Calculated properties

formula; space group; theory; result
Ca2O3Sr; P-3m1; DFT (r2SCAN); "electron Fröhlich coupling constant 2.41; polaron binding energy E_pol (electron) 163 meV; electron polaron effective mass 0.94 m_0; hole Fröhlich coupling constant 3.91; polaron binding energy Ep (holes) 271 meV; polaron effective mass mp* (holes) 3.7 m_0"
AlGaSe4Zn; I-4; DFT (r2SCAN); "electron Fröhlich coupling constant 0.482; polaron binding energy E_pol (electron) 16 meV; electron polaron effective mass 0.21 m_0; hole Fröhlich coupling constant 0.943; polaron binding energy Ep (holes) 31 meV"
BiNSr2Zn; P2_1/m; r2SCAN+rVV10 and r2SCAN; "electron Fröhlich coupling constant 0.996; polaron binding energy E_pol (electron) 31 meV; electron polaron effective mass 0.89 m_0; hole Fröhlich coupling constant 0.575; polaron binding energy Ep (holes) 18 meV; polaron effective mass mp* (holes) 0.15 m_0"
O5PdSe2; C2/c; r2SCAN+rVV10 and r2SCAN; "electron Fröhlich coupling constant 2.66; polaron binding energy E_pol (electron) 138 meV; hole Fröhlich coupling constant 2.99; polaron binding energy Ep (holes) 157 meV"